Calculated properties

Compound	Space group	Case	Functional	Polarization extinction ratio (PER) of the wire grid at 248 nm [dB]	Wire-grid polarizer transmittance at 248 nm [%]
ordered Mg₀.₂₅Zn₀.₇₅O	Cm, No. 8	-	Meep, on r2SCAN with the gap of HSE06	4.6	77
Fe₂MoAl	Fm3̄m, No. 225	gap: HSE06, wavelength: 248, period: 100, width: 30, height: 300	Meep, on r2SCAN	50.9	28
NpNiRu	Imma	-	Meep, on r2SCAN	28.5	54
Zr₄AsN₄Br₂	R3̄m, No. 166	gap: HSE06, wavelength: 248, period: 100, width: 30, height: 150	Meep, on r2SCAN+rVV10	44.8	42